Al₄PdPt₆Y (P6̄m2) was studied in r2SCAN meta-GGA, where its unit cell volume (Z = 1) equals 193.0 Å³.
Within HSE06 hybrid DFT, Ba₃O₇Ti₂ (I4/mmm) is found to have a unit cell volume (Z = 2) of 338.9 Å³.
Within r²SCAN+rVV10, Br₂InK (Pnma) is found to have a unit cell volume of 531.7 Å³ and a number of formula units Z of 4.
Cd2ZnTe3 (P3m1) was studied in r2SCAN meta-GGA, where its unit cell volume equals 196.3 Å³ and its number of atoms in the cell equals 6.
MgLaCo2P2 (P-3m1) was studied in N12, where its unit cell volume (6 atoms) equals 89.95 Å³.
Within EAM (force field), AgAl₂CuTi₂ (P6̄m2) (remark: doubtful: it relaxed to a cell whose proportions differ from the given one's by over 8%) is found to have a unit cell volume (6 atoms) of 102.7 Å³ and a volume per atom of 17.12 Å³.
La5Y (Cmmm) was studied in r2SCAN meta-GGA, where its unit cell volume (12 atoms) equals 446.8 Å³.
Within HSEsol, ClPtTe (Pnma) is found to have a unit cell volume of 595.2 Å³, a number of formula units Z of 8 and a volume per atom of 24.80 Å³.
Na4CuO3 (Cc) was studied in r2SCAN meta-GGA, where its unit cell volume equals 460.2 Å³ and its number of atoms in the cell equals 32.
Within r²SCAN+rVV10, BiSb₂Te₃ (P3̄m1) is found to have a unit cell volume of 399.2 Å³ and a number of formula units Z of 2.
Within r2SCAN meta-GGA, B₂GaMg₂Rh₅ (P4/mbm) is found to have a unit cell volume of 253.4 Å³ and a number of formula units Z of 2.
Within r2SCAN meta-GGA, Ba₂CuGe₂O₇ (P4̄2₁m) is found to have a unit cell volume (Z = 2) of 393.2 Å³ and a volume per atom of 16.39 Å³.